When Tl3U3TcS8 (space group R-3m) is calculated with r2SCAN+rVV10, the cell volume (hexagonal axes, Z = 3) is 1180 Å³.
When GeN2Zn (space group P3m1, trigonal) is calculated with DFT (PBEsol), the cell volume (4 atoms) is 46.01 Å³.
When P2Pb3S8 (space group P2_13, cubic) is calculated with r2SCAN+rVV10, the cell volume is 1306 Å³ and the number of atoms in the cell is 52.
We ran DFT (PBEsol) on Sn2GeSi (space group Pm) and found that its volume of the conventional unit cell is 444.8 Å³ and its number of atoms in the cell is 16.